Computed values

Formula	Symmetry	System	Functional	Remark	Result
monoclinic HgAg₂SiSeS₃	Cm	electrons	HSE06 with spin–orbit coupling	-	highest power factor over relaxation time (300 K) 1.8 ×10¹⁰ W/(m K² s); highest power factor over relaxation time (600 K) 6.6 ×10¹⁰ W/(m K² s); highest power factor over relaxation time (900 K) 17 ×10¹⁰ W/(m K² s)
trigonal Sn₂In₆Ca	P3̄m1	119Sn Mössbauer spectrum	r2SCAN	-	isomer shift against CaSnO3 or SnO2 (Sn) 2.43 mm/s; quadrupole splitting (Sn) 0.37 mm/s; field gradient Vzz (Sn) -4.49 ×10²¹ V/m²; field gradient's asymmetry (Sn) 0.00
trigonal InSbSSe₂	P3m1	+0.5% uniaxial strain along [11-20]	r2SCAN+D3(BJ)	-	hole mass (harmonic mean over directions) 0.525 m_e; median energy of the optical transitions 3.440 eV; energy relative to the unstrained cell 0.110 meV/atom; uniaxial stress, positive in tension 0.294 GPa
hexagonal Eu₄OCl₆	P6₃mc	-	r2SCAN+rVV10	-	vibrational free energy (50 K) 27 meV/atom; vibrational free energy (100 K) 22 meV/atom; vibrational free energy (200 K) -1 meV/atom; vibrational free energy (298 K) -36 meV/atom; vibrational free energy (600 K) -184 meV/atom; vibrational free energy (1000 K) -439 meV/atom
monoclinic VBiPbO₅	C2/m	-	r2SCAN	-	energy above hull 9 meV/atom; cohesive energy 4.93 eV/atom; density 7.46 g/cm³; formation energy with spin-orbit coupling -1.836 eV/atom
FeNi2Cu	I4/mmm	-	r2SCAN	-	site moments (Fe) 3.12 μB; site moments (Ni) 0.66 μB; site moments (Cu) 0.04 μB
tetragonal Ga₃LuBa₂O₈	P4/mmm	-	G0W0 with spin-orbit coupling	-	calculated band gap 2.41 eV
tetragonal AlZn₂CuS₄	I4̄2m	interstitial hydrogen atom (Hᵢ)	r2SCAN with HSE06 band edges	-	zero phonon line (electron capture at charge 0) 1.58 eV; relaxation energy (electron capture at charge 0) 0.93 eV; mean phonon energy (electron capture at charge 0) 74 meV; classical barrier to nonradiative capture (electron capture at charge 0) 0.11 eV
hexagonal ZrHfCSb	P6₃mc	-	r2SCAN	-	resistivity times mean free path along worst axis 18.1 ×10⁻¹⁶ Ω m²
Ag2HgSnTeS3	Cm	holes	r2SCAN with spin–orbit coupling	The undoped crystal's own electrons and holes change the coefficient by 10 μV/K or more up to 10¹⁹ per cm³ at 300 K, up to 10²⁰ at 600 K and up to 10²⁰ at 900 K, and the second set's often at heavier doping and lower temperature too. Those values, of which some even have their sign reversed, hang on the gap, and on giving electrons and holes the same relaxation time. r2SCAN usually makes a gap too narrow. HSE06 gives these bands a gap of 0.66 eV	highest power factor over relaxation time (300 K) 16 ×10¹⁰ W/(m K² s); highest power factor over relaxation time (600 K) 32 ×10¹⁰ W/(m K² s); highest power factor over relaxation time (900 K) 43 ×10¹⁰ W/(m K² s)
monoclinic TcLi₅O₆	C2/m	at 300 K	r2SCAN	-	frequency below which heat is carried (50%) 96 cm-1; frequency below which heat is carried (90%) 311 cm-1
rhombohedral SrBaSbI	R3m	-	r2SCAN	-	magnetic moment 0.00 μB/atom
bixbyite In₂O₃	Ia3̄	lithium substituting for indium (LiIn), site 24d at 0.28 0 0.25, in the growth that favours it most	r2SCAN with HSE06 band edges	-	formation energy with Fermi level in mid gap 3.22 eV
monoclinic AuY₄O₇	C2/m	-	r2SCAN	-	states at the Fermi level 0.040 per eV per atom
NaCoNbS3	P21/m	-	HSE06	-	calculated least direct gap 1.26 eV
trigonal Pd₃P₂S₈	P3̄m1	interstitial hydrogen atom (Hᵢ), in the growth that favours it most	r2SCAN+rVV10 with HSE06 band edges	further charges may be stable	formation energy with Fermi level in mid gap 1.22 eV